Simulation summary

r2SCAN+rVV10 gives rhombohedral RbK2TlBr6 (R3) a Tl–Br nearest-neighbor distance of 2.76 Å, a K–Br nearest-neighbor distance of 3.20 Å and a Rb–Br nearest-neighbor distance of 3.26 Å.

HSE06 hybrid DFT gives monoclinic YScGe2O7 (C2) (under biaxial strain of -1.6% in the (001) plane) a lowest optical-branch frequency at the BZ center (negative for an imaginary mode) of 85.72 cm-1.

r2SCAN+SOC predicts that the neutral La vacancy (site 1 of 2) in monoclinic La6NSe3S2 (C2/m) (supercell of 36 atoms) has a D(E) averaged from about 0.4 eV below to about 0.4 eV above EF of 0.412 states/eV per atom.

rVV10 gives trigonal HfSn2Se6 (P-3m1) (remark: without LO-TO splitting) a highest-frequency Γ mode without LO–TO splitting of 238 cm-1.

PET-OMAD-S (machine-learned potential) predicts that monoclinic WTi4 (C2/m) has a lowest optical-branch frequency at the BZ center (negative for an imaginary mode) of 106.4 cm-1.

r2SCAN meta-GGA gives cubic V7Ru (Im-3m) a V–Ru nearest-neighbor distance of 2.58 Å and a shortest V–V distance of 2.58 Å.

r2SCAN shifted to the HSE06 gap + SOC predicts that hexagonal Na3Sr3BiSb2 (P-62m) has a computed onset–gap separation (E_onset − E_gap) of 0.38 eV, an absorption threshold for vertical transitions at α = 10 μm⁻¹ of 1.94 eV, a direct contribution to the absorption coefficient at 589 nm of 14 per μm and a photovoltaic efficiency limit of a 0.5 μm film from direct optical transitions of 23.5 %.

HSE06 hybrid DFT gives tetragonal Ba8HfTi7O24 (I4mm) (remark: without LO-TO splitting) a highest-frequency Γ mode without LO–TO splitting of 824 cm-1.

HSE06 hybrid DFT predicts that Ni on Ti's site in Pb2ZrTiO6 (R3m) (remark: further charges may be stable) has an ε(-/2+) − Ev of 0.41 eV, an Ec − ε(-/2+) of 3.49 eV, an ε(2-/-) − Ev of 0.49 eV, an Ec − ε(2-/-) of 3.40 eV, an ε(4-/2-) − Ev of 3.88 eV and an Ec − ε(4-/2-) of 0.02 eV.

r2SCAN with HSE06 band edges predicts that a H interstitial defect in triclinic La3Mo4O16F (P-1) (Δμ at the growth limit of lowest defect ΔHf) has an energy of formation for net charge +1 with the electron chemical potential at the VBM of -2.47 eV, an energy of formation for net charge 0 with the electron chemical potential at the VBM of 1.35 eV and an energy of formation for net charge -1 with the electron chemical potential at the VBM of 5.72 eV.

HSE06 hybrid DFT predicts that β-NaFeO2 has a computed minimum vertical gap between the valence and conduction bands of 4.66 eV.

r2SCAN+U, with HSE06's ε∞ predicts that post-perovskite Fe2O3 has a frequency of the highest optical mode at the Γ point (LO–TO splitting included) of 663 cm-1 and a largest principal refractive index of 2.81.

r2SCAN+rVV10 gives orthorhombic MnSn2Te3 (Pnma) a b-axis hole effective mass of 0.23 m_0, a hole effective mass along the a axis of 0.25 m_0 and a hole effective mass along [001] of 2.8 m_0.

r2SCAN meta-GGA gives orthorhombic Dy2SnS5 (Pbam) a cell volume per atom of 21 Å^3/atom.

vdW-DF-cx gives hexagonal Ba2ZnCuP2 (P-6m2) a magnetization M of 0.0 μB/atom.

r2SCAN meta-GGA predicts that monoclinic BiGa2Al(BO3)4 (C2) has a bismuth phonon band centre of 102 cm-1, a gallium phonon band centre of 237 cm-1, an aluminum phonon band centre of 394 cm-1, a boron phonon band centre of 902 cm-1 and an oxygen phonon band centre of 526 cm-1.

r2SCAN + SOC gives RhAsS (Pca21) (remark: The undoped crystal's own electrons and holes change the coefficient by 10 μV/K or more up to 10¹⁸ per cm³ at 900 K, and the second set's often at heavier doping and lower temperature too. Those values hang on the gap, and on giving electrons and holes the same relaxation time. r2SCAN usually makes a gap too narrow. HSE06 gives these bands a gap of 1.83 eV) an a-axis electrical conductivity per relaxation time σ/τ of the undoped material at 900 K of 0.0054 ×10¹⁸ per Ω m s, an intrinsic electrical conductivity in the b direction divided by the relaxation time at 900 K of 0.0053 ×10¹⁸ per Ω m s and an undoped electrical conductivity over relaxation time along the c axis at 900 K of 0.0061 ×10¹⁸ per Ω m s.

r2SCAN meta-GGA gives Gd4BiSbN4 (P4/mmm) (remark: without LO-TO splitting) a highest-frequency Γ mode without LO–TO splitting of 526 cm-1.

r2SCAN+U predicts that monoclinic RaCeCl4 (C2/c) has a maximum spin moment within an atomic sphere of 1.30 Bohr magnetons.

r2SCAN and HSE06 predicts that orthorhombic BaCu(PO4)F (P2_12_12_1) has a largest thickness-shear coupling k² of 0.2 %, a largest thin-film piezoelectric coefficient e31,f of 0.15 C m⁻² and a maximum thin-film energy harvesting figure of merit of 0.25 GPa.

r2SCAN meta-GGA gives a disordered solid solution of Ba3Ta1.25Nb3.75O15 (P4/mbm) a formation energy per atom of -3.2 eV per atom.

r2SCAN meta-GGA predicts that orthorhombic BeMg3Se2Te2 (Pmm2) has a lowest optical-branch frequency at the BZ center (negative for an imaginary mode) of 43.57 cm-1, a direction-averaged optical dielectric constant of 5.053 and a mean long-wavelength refractive index of 2.248.

r2SCAN+rVV10 predicts that MnIr2 (I4/mmm) has a magnetization M of 0.0 μB/atom.

r2SCAN+U gives K3Mo(PO4)2 (P-3m1) a ⟨μ_spin(Mo)⟩ including induced moments of 3 Bohr magnetons.